[DFT-r2SCAN] AgPt5 (Cmmm): nearest neighbours (Pt–Pt) = 2.76 Å, nearest neighbours (Pt–Ag) = 2.79 Å
[DFT-r2SCAN] PtIr5V2 (Amm2): electrons per atom (filled shells, V 3d) = 3.8, band centre from the Fermi level (filled shells, V 3d) = -2.66 eV, electrons per atom (filled shells, Ir 5d) = 7.9, band centre from the Fermi level (filled shells, Ir 5d) = -3.90 eV, electrons per atom (filled shells, Pt 5d) = 8.8, band centre from the Fermi level (filled shells, Pt 5d) = -4.77 eV
[DFT-r2SCAN] benitoite-type CaKP3O9: energy above hull = 1 meV/atom, cohesive energy = 5.39 eV/atom, density = 2.50 g/cm³
[DFT-r2SCAN] silver(I) phosphate (C2/c), (001)-oriented surface, outermost layer a half layer of Ag, subsurface Ag and O, from the bulk band edges: surface ionization energy = 5.39 eV
[PET-OMAD-S (machine-learned potential)] AuZr4Ge (I422) (remark: without LO-TO splitting): highest zone-center phonon = 227 cm⁻¹
[DFT-r2SCAN] SnPtU (P-62m): density = 13.5 g/cm³
[DFT-HSE06] Sn4Pt2Rh (C2/m): calculated band gap = 0.00 eV
[DFT-r2SCAN] AlPtIrMn (I-4m2): states at the Fermi level = 0.20 per eV per atom
[DFT-r2SCAN] Zn7CaO8 (P3m1), 300 K: median free path (heat carriers) = 36 nm, median speed (heat carriers) = 2.5 km/s, median lifetime (heat carriers) = 16 ps
[DFT-r2SCAN] GdGa0.25Sc0.75O3 (Pnma), configurationally random alloy: volume = 12.2 Å³ per atom
[r²SCAN+rVV10 shifted to the HSE06 gap] Bi2Mg2Sr (C2/m): calculated onset above band gap = 0.37 eV, onset of direct absorption at 10 per μm = 1.84 eV, direct absorption at 589 nm = 24 per μm, efficiency of an ideal solar cell 0.5 μm thick by direct absorption = 11.2 %
[DFT-r2SCAN] InMoRh2 (P4/mmm): calculated band gap = 0.00 eV